First-principles data

Q: What does PET-OMat-S (machine-learned potential) give for InZnCaBa in F-43m, #216?
A: The volume of the conventional unit cell (16 atoms) is 518.3 Å³ and the volume per atom is 32.39 Å³.

Task: estimate the DFT-PBEsol result for HIrS2 in P3m1, #156.
Answer: volume of the conventional unit cell 60.00 Å³ and number of formula units Z 1

Q: What does DFT-PBEsol give for Zn5Cd2MgO8 in Pm, #6?
A: The volume of the conventional unit cell is 205.4 Å³ and the number of formula units Z is 1.

Task: estimate the DFT-PBE result for Ni2TiSc2Si3 in Cmcm, #63.
Answer: volume of the conventional unit cell 484.5 Å³ and number of formula units Z 4

Task: estimate the DFT-PBE result for CsCl-type MnHg in Pm-3m.
Answer: volume of the conventional unit cell (2 atoms) 36.25 Å³

Q: What does r2SCAN+SOC give for Ga4SbSe3 in I4/mmm, #139?
A: The volume of the conventional unit cell (16 atoms) is 340.7 Å³.

Task: estimate the MACE-MPA-0 (machine-learned potential) result for NiPt5Ge4 in Amm2, #38.
Answer: volume of the conventional unit cell (Z = 2) 318.4 Å³

Task: estimate the DFT (r2SCAN) result for Ba3SSe2 in P-3m1, #164.
Answer: volume of the conventional unit cell 212.7 Å³, number of formula units Z 1 and volume per atom 35.44 Å³

Q: What does optPBE-vdW give for CrCu2I6 in R3, #146?
A: The volume of the conventional unit cell (hexagonal axes) is 916.2 Å³ and the number of formula units Z is 3.

Q: What does PET-OMat-S (machine-learned potential) give for ordered Sn0.5Si0.5O2 in P2/c, #13?
A: The volume of the conventional unit cell is 119.8 Å³, the number of atoms in the cell is 12 and the volume per atom is 9.982 Å³.

Task: estimate the PET-OMAD-S (machine-learned potential) result for Nb4GeSiN2 in P-6m2, #187.
Answer: volume of the conventional unit cell 108.7 Å³ and number of formula units Z 1

Q: What does r2SCAN+SOC give for InCdLaSr in F-43m, #216?
A: The volume of the conventional unit cell is 508.4 Å³ and the number of atoms in the cell is 16.